{"formula": "C10H10Cl2N2O4", "sg": "P21/c", "xc": "r²SCAN+rVV10", "volume [Å3/atom]": 9.3}